According to AMSET without the carriers' screening of phonons (r2SCAN's bands fitted to HSE06's, with spin-orbit coupling), Tl3VSe4 in I-43m has a Fröhlich scattering fraction for electrons in the impurity-free crystal at 600 K of 92 %, an AMSET peak σS² along the most favourable axis divided by σS² along the least favourable axis at equal n-type doping and 600 K of 1.0, an AMSET power factor at 600 K and optimal electron doping along the most favourable axis of 7.0 μW/(cm K²), a σ (AMSET, n_e = 10¹⁹ cm⁻³, T = 600 K) of 2 S/cm and an AMSET carrier mobility at an n-type doping level of 10¹⁹ cm⁻³ and T = 600 K of 1 cm²/Vs.